Q: What does HSE06+SOC give for holes in Ca3SnF2 (Cmcm)?
A: The Seebeck coefficient at 600 K (doping 1e+18 per cm³) is 676 μV/K, the Seebeck coefficient at 600 K (doping 1e+19 per cm³) is 478 μV/K, the Seebeck coefficient at 600 K (doping 1e+20 per cm³) is 283 μV/K and the Seebeck coefficient at 600 K (doping 1e+21 per cm³) is 108 μV/K.

Q: What does HSE06+SOC give for valence-band holes in InGaAl2O6 (C2/c)?
A: The Seebeck coefficient at 600 K (doping 1e+18 per cm³) is 723 μV/K, the Seebeck coefficient at 600 K (doping 1e+19 per cm³) is 525 μV/K, the Seebeck coefficient at 600 K (doping 1e+20 per cm³) is 328 μV/K and the Seebeck coefficient at 600 K (doping 1e+21 per cm³) is 140 μV/K.